Calculations on F vacancy in PNF2 (Cmc21) with r²SCAN+rVV10 with HSE06 band edges (remark: further charges may be stable) yield a ZPL position for hole capture by a center of charge -1 of 4.03 eV, an E_rel (h⁺ capture at q = -1) of 1.30 eV, an average phonon energy for hole capture in charge state -1 of 88 meV, a lower limit of the Huang-Rhys parameter for hole capture at q = -1 of 14.8, a classical barrier ΔEb for non-radiative hole capture in the -1 charge state of 1.42 eV and a PL peak position for radiative hole capture by the -1 charge state of 2.72 eV.